DFT results

With r2SCAN meta-GGA, we obtain for CrRh5As (P4/mmm) a conventional cell volume of 100.7 Å³ and a number of formula units Z of 1.
With HSE06+D3, we obtain for delta-TaN (Fm-3m) a conventional cell volume (8 atoms) of 81.68 Å³.
With PET-OMat-S (machine-learned potential), we obtain for Sn3Si8Ge (P31m) a unit cell volume of 291.0 Å³ and a number of atoms in the cell of 12.
Calculations on Ba2CoO4 (Pnma, orthorhombic) with r2SCAN meta-GGA yield a unit-cell volume (28 atoms) of 470.1 Å³.